Within r2SCAN+D3(BJ), Ta2PdS6 (space group #12) (-1.5% biaxial strain in the (001) plane) is found to have a longest distance from Ta to its first shell of neighbours of 2.608 Å and a strain normal to the (001) plane of 0.402 %.